* Mn₃NiAc₄O₁₂ (#148), transition: Curie: r²SCAN+U linear response MFA Curie temperature from linear-response J_ij 699 K, Weiss constant θ from linear-response J_ij 696 K, magnon band width W_mag (linear-response method) 230 meV, linear-response spin-wave stiffness constant 239 meV Å²
* CuMnSe2 (Pna21), transition: Curie: PBE linear response, mean field MFA Curie temperature from linear-response J_ij 317 K
* Mn₂ZnLiS₄ (#7), transition: Curie: r²SCAN linear response, mean field MFA Curie temperature from linear-response J_ij 154 K
* FeMn₂NiO₆ (#1), transition: Curie: r²SCAN linear response, mean field MFA Curie temperature from linear-response J_ij 759 K
* Ni₉H (#139), transition: Curie: PBE linear response, mean field MFA Curie temperature from linear-response J_ij 525 K
* Fe3O2F5 (P-1), transition: Curie: r²SCAN linear response, mean field MFA Curie temperature from linear-response J_ij 927 K